Calculated properties

- monoclinic C₂H₈ClNS (P2₁/c, monoclinic): r²SCAN with spin–orbit coupling valence-band spin splitting 0.00 meV, k-linear spin-splitting coefficient of the valence band 0.00 eV Å, energy separation of the spin-split conduction bands 0.00 meV, linear spin-splitting coefficient of the conduction band 0.00 eV Å
- tetragonal Mg₃₀CdZnO₃₂ (P4/mmm, tetragonal): r²SCAN with spin–orbit coupling valence-band spin splitting 0.00 meV, k-linear spin-splitting coefficient of the valence band 0.00 eV Å, energy separation of the spin-split conduction bands 0.00 meV, linear spin-splitting coefficient of the conduction band 0.00 eV Å
- orthorhombic BaZnTe₂O₇ (Ama2, orthorhombic): r²SCAN with spin–orbit coupling valence-band spin splitting 0.00 meV, energy separation of the spin-split conduction bands 0.00 meV
- Ba4Nb2O9 (P63/m): r²SCAN with spin–orbit coupling valence-band spin splitting 0.00 meV, k-linear spin-splitting coefficient of the valence band 0.00 eV Å, energy separation of the spin-split conduction bands 0.00 meV, linear spin-splitting coefficient of the conduction band 0.00 eV Å